Computed values

r2SCAN+rVV10 with HSE06 band edges run on Mg2TeSe in #8, Br replacing Se, Wyckoff position 2a at (0.93, 0, 0.29), chemical potentials most favourable to the defect finished: formation energy with Fermi level at valence band top (charge +1) = -1.50 eV, formation energy with Fermi level at valence band top (charge 0) = 1.46 eV, formation energy with Fermi level at valence band top (charge -1) = 4.49 eV
r2SCAN run on PtRh2YB in #123 finished: rms displacement along one axis at 298 K (Y) = 0.073 Å, rms displacement along one axis at 298 K (Rh) = 0.072 Å, rms displacement along one axis at 298 K (Pt) = 0.076 Å, rms displacement along one axis at 298 K (B) = 0.078 Å
r2SCAN with HSE06 band edges run on SnMg2GeP4 in #82, antisite Mg on the Sn sublattice, at the allowed chemical potentials that minimize its formation energy finished: formation energy with Fermi level at valence band top (charge -1) = 3.05 eV, formation energy with Fermi level at valence band top (charge -2) = 3.79 eV
r2SCAN+rVV10 run on amorphous Ge22As41S37 (at.%) (remark: a learned potential made the glass) finished: density = 3.78 g/cm³
r2SCAN with spin–orbit coupling run on AgY3O6 in #2 (remark: The undoped crystal's own electrons and holes change the coefficient by 10 μV/K or more up to 10¹⁸ per cm³ at 900 K, and the second set's often at heavier doping and lower temperature too. Those values hang on the gap, and on giving electrons and holes the same relaxation time. r2SCAN usually makes a gap too narrow. HSE06 gives these bands a gap of 2.47 eV) finished: undoped conductivity over relaxation time (best conducting, 900 K) = 0.0042 ×10¹⁸ per Ω m s, undoped conductivity over relaxation time (second, 900 K) = 0.0010 ×10¹⁸ per Ω m s, undoped conductivity over relaxation time (third, 900 K) = 0.00063 ×10¹⁸ per Ω m s
r2SCAN run on ZnCoY3 in #2 finished: elastic constant (C11) = 74.2 GPa, elastic constant (C12) = 34.2 GPa, elastic constant (C13) = 37.5 GPa, elastic constant (C22) = 82.6 GPa, elastic constant (C23) = 40.9 GPa, elastic constant (C33) = 93.9 GPa
r2SCAN run on Zn2Cu3 in #12 finished: elastic constant (C46) = -8.6 GPa
PBEsol run on ZrIr2Pd in P4/mmm finished: energy of formation = -0.70 eV per atom
r2SCAN+rVV10 run on AgTlTe in #62, excess electron self-trapped as a small polaron (remark: no self-trapped carrier was found) finished: trapping energy = 0.00 eV
HSE06 run on trifluorosulfonium tetrafluoroborate in #198 finished: calculated band gap = 7.73 eV
r2SCAN with HSE06 band edges run on InCuSeS in #9, Co replacing Cu, at the allowed chemical potentials that minimize its formation energy (remark: further charges may be stable) finished: formation energy with Fermi level at valence band top (charge +1) = -0.43 eV, formation energy with Fermi level at valence band top (charge 0) = 0.50 eV
r2SCAN run on L12 Pd3Cr finished: nearest neighbours (Cr–Pd) = 2.75 Å
G0W0 with spin-orbit coupling run on Sr4GeSiB4O14 in #81 finished: calculated band gap = 7.63 eV
PBEsol run on Mo4NbTa in #164 finished: volume = 16.0 Å³ per atom
HSE06 run on CrNaCs2Cl6 in #225 finished: calculated least direct gap = 3.87 eV
r2SCAN+rVV10 run on NdPdBi in F-43m finished: mean phonon frequency (Nd) = 117 cm-1, mean phonon frequency (Pd) = 108 cm-1, mean phonon frequency (Bi) = 92 cm-1